Calculated properties

At the Boltzmann equation in r²SCAN level, Cs4B6Bi5Sb6 (R3, rhombohedral) shows a mean phonon Γ/ω (r2SCAN, 300 K) of 3.9 %.